Task: estimate the r2SCAN with HSE06 band edges result for Be-site vanadium in bromellite (BeO).
Answer: (0/1-) charge transition level above the VBM 7.54 eV, (0/1-) charge transition level below the CBM 2.03 eV, (1-/2-) charge transition level above the VBM 8.97 eV, (1-/2-) charge transition level below the CBM 0.60 eV, (2-/3-) charge transition level above the VBM 9.11 eV and (2-/3-) charge transition level below the CBM 0.47 eV

Task: estimate the HSE06 hybrid DFT result for a H-site vacancy in C9H21P (P-1, no. 2) (site 2i at 0.21 0.45 0.49).
Answer: (1+/0) charge transition level above the VBM 0.82 eV, (1+/0) charge transition level below the CBM 4.80 eV, (0/1-) charge transition level above the VBM 3.95 eV and (0/1-) charge transition level below the CBM 1.67 eV

Task: estimate the DD-RSH-CAM result for Bi-site Zr in bismuth telluride (Bi2Te3) (C2/m, no. 12) (site 4i at 0.23 0 0.69).
Answer: (1+/0) charge transition level above the VBM 0.41 eV and (1+/0) charge transition level below the CBM 0.00 eV

Q: What does r2SCAN with HSE06 band edges give for interstitial P in CuAu-ordered Ga2AsP (P-4m2)?
A: The (0/1-) charge transition level above the VBM is 1.00 eV and the (0/1-) charge transition level below the CBM is 0.89 eV.

Q: What does HSE06 hybrid DFT give for Cu on the Ga site in Ga3CuAs2Te2 (P-4m2, no. 115) (site 1d at 0 0 0.5) (remark: further charges may be stable)?
A: The (0/1-) charge transition level above the VBM is 0.04 eV, the (0/1-) charge transition level below the CBM is 0.90 eV, the (1-/2-) charge transition level above the VBM is 0.14 eV and the (1-/2-) charge transition level below the CBM is 0.79 eV.

Task: estimate the r2SCAN meta-GGA result for interstitial H neighboring Ga-site Ti in β-Ga2O3 (C2/m, no. 12).
Answer: (2+/1+) charge transition level above the VBM 2.60 eV

Q: What does HSE06 hybrid DFT give for an O-site vacancy in KNd(SO4)2·H2O (P21/c, no. 14) (remark: 4f levels left out)?
A: The (0/2-) charge transition level above the VBM is 5.63 eV and the (0/2-) charge transition level below the CBM is 1.90 eV.

Task: estimate the r2SCAN+rVV10 with HSE06 band edges result for interstitial H in calcium bismuth fluoride (Ca5Bi3F) (I4/mcm, no. 140).
Answer: (0/1-) charge transition level above the VBM 0.01 eV and (0/1-) charge transition level below the CBM 0.42 eV

Q: What does r2SCAN with HSE06 band edges give for Y-site Zr in CuY3SiS7 (P63, no. 173) (remark: further charges may be stable)?
A: The (1+/0) charge transition level above the VBM is 1.98 eV and the (1+/0) charge transition level below the CBM is 0.77 eV.

Q: What does HSE06 hybrid DFT give for As on Se's site in CoPSe (Pbca)?
A: The (0/1-) charge transition level above the VBM is 0.01 eV and the (0/1-) charge transition level below the CBM is 1.45 eV.

Q: What does HSE06 hybrid DFT give for Ta-site Pm in B-Ta2O5 (C2/c, no. 15) (remark: further charges may be stable; 4f levels left out)?
A: The (0/2-) charge transition level above the VBM is 1.22 eV and the (0/2-) charge transition level below the CBM is 3.49 eV.

Q: What does HSE06 hybrid DFT give for C on O's site in NaPrO2 (I41/amd) (remark: further charges may be stable; 4f levels left out)?
A: The (4+/0) charge transition level above the VBM is 2.55 eV, the (4+/0) charge transition level below the CBM is 2.19 eV, the (0/1-) charge transition level above the VBM is 2.88 eV, the (0/1-) charge transition level below the CBM is 1.86 eV, the (1-/2-) charge transition level above the VBM is 3.78 eV and the (1-/2-) charge transition level below the CBM is 0.96 eV.

Task: estimate the r2SCAN+rVV10 with HSE06 band edges result for Te-site N in B1 SrTe (remark: further charges may be stable).
Answer: (0/1-) charge transition level above the VBM 0.92 eV and (0/1-) charge transition level below the CBM 1.53 eV

Task: estimate the r2SCAN with HSE06 band edges result for O-site Cl in rock salt BaO (Fm-3m, no. 225) (remark: further charges may be stable).
Answer: (1+/0) charge transition level above the VBM 3.32 eV and (1+/0) charge transition level below the CBM 0.00 eV

Task: estimate the DD-RSH-CAM result for Ge-site Sb in ZnGeAsP (Cc, no. 9).
Answer: (1+/0) charge transition level above the VBM 1.43 eV, (1+/0) charge transition level below the CBM 0.25 eV, (0/1-) charge transition level above the VBM 1.57 eV and (0/1-) charge transition level below the CBM 0.11 eV

Task: estimate the DD-RSH-CAM result for Sb-site vanadium in AgGeSbO5 (C2/c, no. 15).
Answer: (0/1-) charge transition level above the VBM 1.27 eV and (0/1-) charge transition level below the CBM 2.48 eV